Computed values

When TaNiP (space group P-62m) is calculated with DFT (r2SCAN), the conventional cell volume is 115.6 Å³, the number of atoms in the cell is 9 and the volume per atom is 12.85 Å³.

We ran DFT (LDA) on BaLuCuFeO5 (space group P4mm) (remark: not the ground state) and found that its conventional cell volume (Z = 1) is 105.5 Å³ and its volume per atom is 11.72 Å³.